| crystal | space group | method | result |
|---|---|---|---|
| monoclinic LaCsSiSe4 | P21, #4 | r2SCAN+rVV10 | electron mass (along b) 0.72 m_e; electron mass (along a) 1.6 m_e; electron mass (normal to the ab plane) 7.5 m_e |
| rhombohedral YBiB2O6 | R-3, #148 | r²SCAN | electron mass (in the ab plane) 1.0 m_e; electron mass (along c) 1.2 m_e |
| tetragonal ReK2OBr5 | I4mm, #107 | r2SCAN+rVV10 | electron mass (in the ab plane) 3.4 m_e; electron mass (along c) 1.9 m_e |
| tetragonal CdTl4I6 | P4/mnc, #128 | r2SCAN+rVV10 | electron mass (in the ab plane) 0.41 m_e; electron mass (along c) 0.28 m_e |
| monoclinic Cu2NaRb3Cl8 | C2/m, #12 | r2SCAN+rVV10 | electron mass (along b) 3.6 m_e; electron mass (along a) 10 m_e |
| trigonal CdLaNaCl6 | P-31c, #163 | r2SCAN+rVV10 | electron mass (in the ab plane) 5.7 m_e; electron mass (along c) 14 m_e |
| orthorhombic Zr24Y2O51 | Pmm2, #25 | r²SCAN | electron mass (along b) 0.61 m_e; electron mass (along a) 0.69 m_e |
| BiZnFeO5 | P21/c | r2SCAN+U | electron mass (along b) 0.28 m_e; electron mass (at 18° from [101]) 0.43 m_e; electron mass (at 10° from [10−1]) 0.53 m_e |